Simulation summary

With PBE, we obtain for Pt6Sb2P (space group I4/mmm) a net magnetic moment of 0.00 μB per formula unit.